* Sr6Co(CN2)2N3 [P21212]: DFT (r2SCAN) per-atom electron population of the occupied Co(3d) states 7.6, VBM-referenced center of mass of the occupied Co 3d partial DOS -1.77 eV, per-atom electron population of the occupied C(2p) states 2.0, VBM-referenced center of mass of the occupied C 2p partial DOS -7.40 eV, per-atom electron population of the occupied N(2p) states 4.4, VBM-referenced center of mass of the occupied N 2p partial DOS -3.74 eV
* CaSr$_2$I$_6$, 2D form: hybrid DFT (HSE06) conduction band minimum below the vacuum level 2.30 eV
* Sc3CuO [Cmcm], +2% uniaxial strain along [100], other dimensions held: DFT (PBEsol) density of electronic states g(E) within roughly 0.2 eV on either side of the Fermi level 0.886 states/eV per atom, total energy per atom referenced to zero strain 3.377 meV atom⁻¹, longitudinal stress in uniaxial tension (+) or compression (−) 3.556 GPa
* CaC8O4F4·4H2O [P21/m]: DFT (r2SCAN) non-SOC r2SCAN band gap 3.66 eV
* zinc-blende CdS [F$\bar{4}$3m], cadmium monovacancy (V$_{Cd}$): r2SCAN with HSE06 band edges (remark: further charges may be stable) zero-phonon line (ZPL) for electron capture at q = -1 0.94 eV, lattice reorganization energy λ (e⁻ capture, initial q = -1) 0.54 eV, average phonon energy for electron capture in charge state -1 18 meV, lower-bound estimate of the Huang–Rhys parameter S for electron trapping in charge state -1 30.4, classical NMP barrier (e⁻ capture, initial charge state -1) 0.08 eV, PL peak position for radiative electron capture by the -1 charge state 0.40 eV
* trigonal Zr$_4$Rb$_2$O$_3$N$_3$ [P3m1]: DFT (r2SCAN) total magnetic moment per atom 0.00 μB/atom
* monoclinic GeSiSe$_3$ [P2$_1$/c]: r2SCAN+D4 E$_{exfol}$ 14.3 meV/Å²
* BaReH9 [P63/mmc]: r2SCAN+SOC spin splitting of the valence band 0.00 meV, valence-band spin-splitting constant 0.00 eV Å, CB spin splitting 0.00 meV, spin-splitting strength α in the conduction band 0.00 eV Å
* hexagonal Sc$_5$Ge$_3$ [P6$_3$/mcm], isolated Si solute atom: DFT (r2SCAN) (remark: it replaces Ge) solution energy referenced to the solute chemical potential at saturation 0.00 eV, ΔV -1.2 Å³ per solute atom
* ZrMoC2 [R-3m]: DFT (r2SCAN) zz component of the Zr electric-field-gradient tensor in its principal axis system 2.80 ×10²¹ V/m², η of the EFG at Zr 0.00, absolute value of eQV_zz/h at the zirconium nucleus 11.9 MHz, highest-frequency Zr NQR line 3.57 MHz, zz component of the Mo electric-field-gradient tensor in its principal axis system -7.59 ×10²¹ V/m², η of the EFG at Mo 0.00
* monoclinic ZnAgRbS$_2$ [C2/c], at the lattice parameters of RbNaZnS$_2$: DFT (r2SCAN) lowest Γ-point phonon frequency excluding acoustic modes (imaginary reported as negative) 23.38 cm⁻¹, mean clamped-ion dielectric constant 5.094, directionally averaged long-wavelength refractive index 2.257
* rhombohedral SnGaCu (11$\bar{2}$0) [R$\bar{3}$m], film 10.7 angstroms in thickness: PET-OMAD-S (machine-learned potential) surface energy σ 0.69 J/m²